We ran DFT (PBEsol) on TlKCdO2 (I4mm) and found that its unit cell volume is 209.4 Å³ and its number of atoms in the cell is 10. When B1 lithium fluoride is calculated with r2SCAN+D4, the unit cell volume (8 atoms) is 63.07 Å³. When GaAsS3Se (P1) is calculated with DFT (PBEsol), the unit cell volume (Z = 1) is 143.9 Å³. When MoIn₃Al₈Sb₁₂ (P1) is calculated with r2SCANh, the volume of the conventional unit cell is 734.9 Å³, the number of atoms in the cell is 24 and the volume per atom is 30.62 Å³. When HfTi₂ZrO (P4/mmm) is calculated with MACE-MPA-0 (machine-learned potential), the conventional cell volume (5 atoms) is 81.25 Å³. When Bi₈Te (Pnma) is calculated with r2SCAN+rVV10, the unit cell volume (36 atoms) is 1262 Å³. When cadmium tin nitride (I4̄2d) is calculated with DFT (PBEsol), the cell volume is 248.2 Å³, the number of formula units Z is 4 and the volume per atom is 15.51 Å³. When LaAuSb₂ (P4/nmm) is calculated with r2SCAN+rVV10, the unit cell volume (8 atoms) is 208.5 Å³. We ran DFT (r2SCAN) on SrIr2GaSi (P4/nmm) and found that its unit cell volume is 180.6 Å³ and its number of formula units Z is 2. When ordered Cd₀.₈Zn₀.₂S₀.₆Se₀.₄ (Imm2) is calculated with DFT (LDA), the cell volume V is 485.1 Å³, the number of atoms in the cell is 20 and the volume per atom is 24.26 Å³. When Sn₅SiO₁₂ (Cm) is calculated with MACE-MPA-0 (machine-learned potential), the cell volume (Z = 2) is 600.3 Å³. When LaRuSi₂ (Cmcm) is calculated with rev-vdW-DF2, the cell volume is 309.1 Å³, the number of formula units Z is 4 and the volume per atom is 19.32 Å³.